r²SCAN predicts that Sc4Pt5Cu (P4/mmm) has a wavelength of the reflectance dip of 410 nm and a dip reflectance of 34 %. r²SCAN predicts that CaGaSn2 (I4/mmm) has a wavelength of the reflectance dip of 410 nm and a dip reflectance of 70 %. r²SCAN predicts that cubic S1 Tc1 Te1 (F-43m, no. 216) has a wavelength of the reflectance dip of 540 nm and a dip reflectance of 39 %. r²SCAN gives cubic Ba4 La1 O12 Ta3 (Im-3m, no. 229) a wavelength of the reflectance dip of 610 nm and a dip reflectance of 1 %. r²SCAN gives La3IrAl3Sn2 (P-62m) a wavelength of the reflectance dip of 490 nm and a dip reflectance of 49 %. r²SCAN gives tetragonal Au2 Hf1 (I4/mmm, no. 139) a wavelength of the reflectance dip of 630 nm and a dip reflectance of 42 %. r²SCAN gives Cu4AuSb (F-43m) a wavelength of the reflectance dip of 430 nm and a dip reflectance of 56 %. r²SCAN gives tetragonal Al2 Co1 (I4/mmm, no. 139) a wavelength of the reflectance dip of 680 nm and a dip reflectance of 47 %. r²SCAN predicts that Mg5Ag6Zn (Immm) has a wavelength of the reflectance dip of 630 nm and a dip reflectance of 59 %. r²SCAN gives rhombohedral As8 Ca4 Hf3 Sc1 (R-3m, no. 166) a wavelength of the reflectance dip of 400 nm and a dip reflectance of 25 %. r²SCAN gives CaNi3Al2 (P6/mmm) a wavelength of the reflectance dip of 410 nm and a dip reflectance of 35 %. r²SCAN predicts that YMg2Cu3 (P63/mmc) has a wavelength of the reflectance dip of 480 nm and a dip reflectance of 47 %. r²SCAN gives trigonal Au1 Nb2 S4 Sn1 (P-3m1, no. 164) a wavelength of the reflectance dip of 520 nm and a dip reflectance of 35 %. r²SCAN predicts that tetragonal Ba2 Ge1 Pd1 Rh1 (P4/nmm, no. 129) has a wavelength of the reflectance dip of 520 nm and a dip reflectance of 37 %. r2SCAN+rVV10 predicts that cubic N1 Se1 Sn2 Sr6 (Fm-3m, no. 225) has a wavelength of the reflectance dip of 480 nm and a dip reflectance of 30 %. r²SCAN predicts that Y3Sc (P-6m2) has a wavelength of the reflectance dip of 670 nm and a dip reflectance of 52 %. r²SCAN predicts that monoclinic C6 Nb5 Ta1 (C2/m, no. 12) has a wavelength of the reflectance dip of 450 nm and a dip reflectance of 32 %. r²SCAN gives BaLa3Mg4 (Pmmm) a wavelength of the reflectance dip of 570 nm and a dip reflectance of 54 %. r²SCAN gives hexagonal Sc6 Tc1 Tl2 (P-62m, no. 189) a wavelength of the reflectance dip of 580 nm and a dip reflectance of 40 %. r2SCAN+rVV10 predicts that trigonal Cs3 I9 Sn2 (P-3m1, no. 164) has a wavelength of the reflectance dip of 610 nm and a dip reflectance of 11 %. r²SCAN predicts that hexagonal Ni1 Pb3 Y5 (P6_3/mcm, no. 193) has a wavelength of the reflectance dip of 580 nm and a dip reflectance of 44 %. r²SCAN predicts that tetragonal As2 Cu2 Mg1 (I4/mmm, no. 139) has a wavelength of the reflectance dip of 540 nm and a dip reflectance of 41 %. r²SCAN predicts that Zr2MoGa (P4/mmm) has a wavelength of the reflectance dip of 500 nm and a dip reflectance of 51 %. r²SCAN predicts that cubic Cu1 In1 Ni1 Y1 (F-43m, no. 216) has a wavelength of the reflectance dip of 410 nm and a dip reflectance of 30 %. r2SCAN+U+rVV10 gives rhombohedral titanium(I) fluoride (R-3m, no. 166) a wavelength of the reflectance dip of 520 nm and a dip reflectance of 36 %. r²SCAN predicts that Nb2Co2Ir (P4/mbm) has a wavelength of the reflectance dip of 520 nm and a dip reflectance of 54 %. r²SCAN gives Hg2Tl6Sb (P-62m) a wavelength of the reflectance dip of 690 nm and a dip reflectance of 61 %. r²SCAN gives orthorhombic Be1 Ta1 (Cmcm, no. 63) a wavelength of the reflectance dip of 510 nm and a dip reflectance of 35 %. r²SCAN predicts that YbRhAl (Pnma) has a wavelength of the reflectance dip of 440 nm and a dip reflectance of 53 %. r²SCAN predicts that Sr2Zn4In3Al (P-4m2) has a wavelength of the reflectance dip of 480 nm and a dip reflectance of 52 %. r²SCAN predicts that cubic ordered Ba0.25Sr0.75Au (Im-3m, no. 229) has a wavelength of the reflectance dip of 460 nm and a dip reflectance of 15 %. r²SCAN gives tetragonal Fe1 Ti2 Zr1 (P4/mmm, no. 123) a wavelength of the reflectance dip of 410 nm and a dip reflectance of 53 %.